Calculated properties

Q: What does DFT-PBEsol give for lithium niobate-type MgTiO3?
A: The volume of the unit cell (hexagonal axes) is 304.7 Å³ and the number of formula units Z is 6.